Calculated properties

Within r²SCAN, Mg2Pd8In [C2/m] is found to have an E_hull of 18 meV atom⁻¹, a crystal binding energy relative to isolated atoms of 4.01 eV atom⁻¹, a density of states at the Fermi energy of 0.32 per eV per atom, an unenhanced Sommerfeld coefficient γ of 8.2 mJ/(mol K²) and a theoretical density of 9.85 g/cm^3.
Within r²SCAN, YPd2Zn2 [I4/mmm] is found to have an E_hull of 82 meV atom⁻¹, a crystal binding energy relative to isolated atoms of 3.70 eV atom⁻¹, a density of states at the Fermi energy of 0.44 per eV per atom, an unenhanced Sommerfeld coefficient γ of 5.15 mJ/(mol K²) and a theoretical density of 7.96 g/cm^3.